We ran r2SCAN on CaF2-type In₂Au and found that its volume of the conventional unit cell is 283.1 Å³ and its number of formula units Z is 4.
When HfAsP (space group P4/nmm) is calculated with r2SCAN, the volume of the conventional unit cell is 104.7 Å³ and the number of atoms in the cell is 6.